In2Na2O6Pd (C2/m) was studied in r2SCAN, where its In quadrupolar coupling constant CQ (absolute value) equals 157 MHz and its highest ν_NQR(In) equals 26.1 MHz.

InMg2Pd3 (P-3m1) was studied in r2SCAN, where its In quadrupolar coupling constant CQ (absolute value) equals 45.2 MHz and its highest ν_NQR(In) equals 7.54 MHz.

TiMnPd2 (I4/mmm) was studied in r2SCAN, where its Mn quadrupolar coupling constant CQ (absolute value) equals 7.13 MHz, its highest ν_NQR(Mn) equals 2.14 MHz, its principal EFG component Vzz at the Pd site equals -1.88 ×10²¹ V/m², its electric field gradient asymmetry η at the palladium nucleus equals 0.00, its Pd quadrupolar coupling constant CQ (absolute value) equals 30.0 MHz and its highest ν_NQR(Pd) equals 9.00 MHz.

AlIrMg2 (P63/mmc) was studied in r2SCAN, where its Al quadrupolar coupling constant CQ (absolute value) equals 18.8 MHz and its highest ν_NQR(Al) equals 5.65 MHz.

Within r2SCAN, Ba2Au6GeSb (C2/m) is found to have a Ge quadrupolar coupling constant CQ (absolute value) of 24.6 MHz, a highest ν_NQR(Ge) of 3.79 MHz, a principal EFG component Vzz at the Sb site of 23.3 ×10²¹ V/m², an electric field gradient asymmetry η at the antimony nucleus of 0.63, a Sb quadrupolar coupling constant CQ (absolute value) of 306 MHz and a highest ν_NQR(Sb) of 86.0 MHz.

Ga3Mg3Rh2Ru (P-62m) was studied in r2SCAN, where its Ru quadrupolar coupling constant CQ (absolute value) equals 59.5 MHz, its highest ν_NQR(Ru) equals 17.9 MHz, its principal EFG component Vzz at the Rh site equals -1.85 ×10²¹ V/m², its electric field gradient asymmetry η at the rhodium nucleus equals 0.00, its principal EFG component Vzz at the Ga site equals -7.70 ×10²¹ V/m² and its electric field gradient asymmetry η at the gallium nucleus equals 0.73.

AgKNa2O2 (Pnnm) was studied in r2SCAN, where its Na quadrupolar coupling constant CQ (absolute value) equals 7.24 MHz, its highest ν_NQR(Na) equals 3.62 MHz, its principal EFG component Vzz at the Ag site equals -25.9 ×10²¹ V/m², its electric field gradient asymmetry η at the silver nucleus equals 0.07, its principal EFG component Vzz at the O site equals 8.48 ×10²¹ V/m² and its electric field gradient asymmetry η at the oxygen nucleus equals 0.21.

Au6HfSc (C2/m) was studied in r2SCAN, where its Hf quadrupolar coupling constant CQ (absolute value) equals 612 MHz and its highest ν_NQR(Hf) equals 130 MHz.

Ca2MgPt4Sn3 (P-4m2) was studied in r2SCAN, where its Mg quadrupolar coupling constant CQ (absolute value) equals 1.73 MHz and its highest ν_NQR(Mg) equals 0.520 MHz.

Within r2SCAN, LiGaSnF6 (P312) is found to have a Ga quadrupolar coupling constant CQ (absolute value) of 1.97 MHz, a highest ν_NQR(Ga) of 0.985 MHz, a principal EFG component Vzz at the Sn site of -2.88 ×10²¹ V/m², an electric field gradient asymmetry η at the tin nucleus of 0.00, a principal EFG component Vzz at the F site of 8.61 ×10²¹ V/m² and an electric field gradient asymmetry η at the fluorine nucleus of 0.43.

Within r2SCAN, CaNPRu2 (Cmcm) is found to have a Ru quadrupolar coupling constant CQ (absolute value) of 69.6 MHz, a highest ν_NQR(Ru) of 18.6 MHz, a principal EFG component Vzz at the P site of -0.92 ×10²¹ V/m², an electric field gradient asymmetry η at the phosphorus nucleus of 0.08, a principal EFG component Vzz at the N site of 1.45 ×10²¹ V/m² and an electric field gradient asymmetry η at the nitrogen nucleus of 0.95.

Within r2SCAN+rVV10, AsCsS (C2/m) is found to have an As quadrupolar coupling constant CQ (absolute value) of 118 MHz, a highest ν_NQR(As) of 59.5 MHz, a principal EFG component Vzz at the S site of 19.2 ×10²¹ V/m², an electric field gradient asymmetry η at the sulfur nucleus of 0.08, a S quadrupolar coupling constant CQ (absolute value) of 32.2 MHz and a highest ν_NQR(S) of 16.1 MHz.

Rb2KYBr6 (P21/c) was studied in r2SCAN+rVV10, where its K quadrupolar coupling constant CQ (absolute value) equals 0.815 MHz, its highest ν_NQR(K) equals 0.414 MHz, its principal EFG component Vzz at the Y site equals 0.95 ×10²¹ V/m² and its electric field gradient asymmetry η at the yttrium nucleus equals 0.42.

EuO6Ta2 (Pnma) was studied in r2SCAN, where its Ta quadrupolar coupling constant CQ (absolute value) equals 861 MHz and its highest ν_NQR(Ta) equals 180 MHz.

Within r2SCAN, Bi2CoZr6 (P-62m) is found to have a Bi quadrupolar coupling constant CQ (absolute value) of 23.9 MHz and a highest ν_NQR(Bi) of 3.99 MHz.

Within r2SCAN, Ag12ZnAl6 (R-3) is found to have an Al quadrupolar coupling constant CQ (absolute value) of 1.10 MHz and a highest ν_NQR(Al) of 0.296 MHz.

Au3BaIn2 (Cmcm) was studied in r2SCAN, where its In quadrupolar coupling constant CQ (absolute value) equals 145 MHz and its highest ν_NQR(In) equals 23.8 MHz.

C12H8MoN2O4Zn (P21/m) was studied in r2SCAN+rVV10, where its Mo quadrupolar coupling constant CQ (absolute value) equals 0.445 MHz and its highest ν_NQR(Mo) equals 0.122 MHz.

Within r2SCAN, Au2Mg3PdSc3 (P-62m) is found to have a Mg quadrupolar coupling constant CQ (absolute value) of 1.80 MHz, a highest ν_NQR(Mg) of 0.538 MHz, a principal EFG component Vzz at the Pd site of 2.48 ×10²¹ V/m², an electric field gradient asymmetry η at the palladium nucleus of 0.00, a Pd quadrupolar coupling constant CQ (absolute value) of 39.6 MHz and a highest ν_NQR(Pd) of 11.9 MHz.

CuScSnTe3 (Cmcm) was studied in r2SCAN+rVV10, where its Sc quadrupolar coupling constant CQ (absolute value) equals 7.30 MHz, its highest ν_NQR(Sc) equals 1.56 MHz, its principal EFG component Vzz at the Sn site equals -4.38 ×10²¹ V/m² and its electric field gradient asymmetry η at the tin nucleus equals 0.71.

Bi3ScMo2O12 (C2/c) was studied in r2SCAN, where its Mo quadrupolar coupling constant CQ (absolute value) equals 2.44 MHz and its highest ν_NQR(Mo) equals 0.691 MHz.

Within r2SCAN, Sr2Ir2In (C2/c) is found to have an In quadrupolar coupling constant CQ (absolute value) of 272 MHz and a highest ν_NQR(In) of 43.8 MHz.

Within r2SCAN, rhombohedral perovskite mercury titanate (R-3c) is found to have an O quadrupolar coupling constant CQ (absolute value) of 2.23 MHz and a highest ν_NQR(O) of 0.607 MHz.

AcBaNO (Pca21) was studied in r2SCAN+rVV10, where its N quadrupolar coupling constant CQ (absolute value) equals 0.494 MHz and its highest ν_NQR(N) equals 0.391 MHz.